{"compound": "non-crystalline SiMgYBOxNy (Si:Mg:Y:B = 62:17:11:10, O:N = 80:20)", "method": "r2SCAN+rVV10", "remark": "a learned potential made the glass", "phonon entropy S_ph (T = 300 K) [k_B per atom]": 1.72, "vibrational zero-point energy [meV/atom]": 99.1}
{"compound": "non-crystalline In2O3–ZnO (71 mol% In2O3, 29 mol% ZnO)", "method": "r2SCAN+rVV10", "remark": "a learned potential made the glass", "phonon entropy S_ph (T = 300 K) [k_B per atom]": 2.73, "vibrational zero-point energy [meV/atom]": 59.0}
{"compound": "amorphous Sb54Se46", "method": "r2SCAN+rVV10", "remark": "a learned potential made the glass", "phonon entropy S_ph (T = 300 K) [k_B per atom]": 5.53, "vibrational zero-point energy [meV/atom]": 20.4}
{"compound": "amorphous Hf53La38Zr9 oxynitride with 36% N", "method": "r2SCAN+rVV10", "remark": "a learned potential made the glass", "phonon entropy S_ph (T = 300 K) [k_B per atom]": 2.77, "vibrational zero-point energy [meV/atom]": 60.4}
{"compound": "a-Mo0.55Ni0.17Co0.11B0.17", "method": "r²SCAN", "remark": "a learned potential made the glass", "phonon entropy S_ph (T = 300 K) [k_B per atom]": 3.36, "vibrational zero-point energy [meV/atom]": 44.1}
{"compound": "non-crystalline Al0.56Zr0.39Ta0.05O1.745", "method": "r2SCAN+rVV10", "remark": "a learned potential made the glass", "phonon entropy S_ph (T = 300 K) [k_B per atom]": 1.89, "vibrational zero-point energy [meV/atom]": 80.5}
{"compound": "amorphous Lu37Hf34Ti29 oxide", "method": "r2SCAN+rVV10", "remark": "a learned potential made the glass", "phonon entropy S_ph (T = 300 K) [k_B per atom]": 2.49, "vibrational zero-point energy [meV/atom]": 66.7}
{"compound": "non-crystalline Si0.71Zr0.2B0.09O1.955", "method": "r2SCAN+rVV10", "remark": "a learned potential made the glass", "phonon entropy S_ph (T = 300 K) [k_B per atom]": 1.84, "vibrational zero-point energy [meV/atom]": 99.1}
{"compound": "non-crystalline Al0.54Y0.24Si0.22O1.61", "method": "r2SCAN+rVV10", "remark": "a learned potential made the glass", "phonon entropy S_ph (T = 300 K) [k_B per atom]": 1.84, "vibrational zero-point energy [meV/atom]": 87.4}
{"compound": "non-crystalline Ti0.61Ta0.33Nb0.06O2.195", "method": "r2SCAN+rVV10", "remark": "a learned potential made the glass", "phonon entropy S_ph (T = 300 K) [k_B per atom]": 2.23, "vibrational zero-point energy [meV/atom]": 73.5}
{"compound": "a-W0.58Ir0.37Fe0.05", "method": "r²SCAN", "remark": "a learned potential made the glass; some cells are partly ordered", "phonon entropy S_ph (T = 300 K) [k_B per atom]": 4.64, "vibrational zero-point energy [meV/atom]": 25.3}
{"compound": "non-crystalline Si–C–N–H (17 at.% Si, 49 at.% C, 10 at.% N and 24 at.% H, 1.893 g/cc)", "method": "r2SCAN+rVV10", "remark": "a learned potential made the glass", "phonon entropy S_ph (T = 300 K) [k_B per atom]": 1.008, "vibrational zero-point energy [meV/atom]": 170}